At the r2SCAN+rVV10 level, GaGeBr3 in Cmcm, #63 shows an E above hull of 199 meV atom⁻¹, a cohesive energy per atom of 2.84 eV atom⁻¹ and a theoretical density of 4.55 g/cc.